- CsS2Yb [R-3m]: r2SCAN+rVV10 states at Fermi level with spin-orbit coupling 0.47 per eV per atom
- As2LaO8Y [I-4], at T = 300 K: r2SCAN lattice thermal conductivity 6.1 W/(m K), isotopically pure lattice thermal conductivity 6.1 W/(m K), lattice thermal conductivity in 100 nm grains 4.4 W/(m K), lattice thermal diffusivity 2.5 mm²/s, isochoric heat capacity 2.45 MJ/(m³ K), heat capacity weighted anharmonic linewidth percent of frequency 1.3
- Cs2PbCl4 [I4/mmm]: r2SCAN+rVV10 shifted to the HSE06 gap refractive index at long wavelengths 1.78, electronic permittivity 3.18, refractive index at 589 nm 1.85, birefringence at long wavelengths 0.039, birefringence at 589 nm 0.068, Abbe number 15
- Ca2MgBiN [P4/mmm], holes: r2SCAN + SOC (remark: The undoped crystal's own electrons and holes change the coefficient by 10 μV/K or more up to 10²⁰ per cm³ at 300 K, up to 10²⁰ at 600 K and up to 10²⁰ at 900 K, and the second set's often at heavier doping and lower temperature too. Those values hang on the overlap, and on giving electrons and holes the same relaxation time. r2SCAN can close a real gap. HSE06 gives these bands no gap) Seebeck coefficient at 900 K (doping 1e+18 per cm³) 2 μV/K, Seebeck coefficient at 900 K (doping 1e+19 per cm³) 11 μV/K, Seebeck coefficient at 900 K (doping 1e+20 per cm³) 66 μV/K, Seebeck coefficient at 900 K (doping 1e+21 per cm³) 54 μV/K